DFT results

According to Boltzmann equation in r2SCAN+D4, Ac2Ga2Te [R-3m] has a share of the lattice thermal conductivity that is tunnelling between modes at 300 K by the Boltzmann equation in r2SCAN of 1.00 % and a mean width of the phonons, as a share of their frequency, at 300 K by the Boltzmann equation in r2SCAN of 0.90 %. At the r²SCAN level, LiCe(CN₂)₂ [P2₁/m] shows a volume of 12.5 Å³/atom. According to HSE06, Ba₂ZrS₄ [Pnma] has a calculated least direct gap of 3.23 eV and a calculated band gap with spin-orbit coupling of 3.23 eV. At the r²SCAN level, La2ScAlS6 [P21/c] (at 600 K) shows a median free path (heat carriers) of 12 nm, a median speed (heat carriers) of 2.6 km/s and a median lifetime (heat carriers) of 4.4 ps.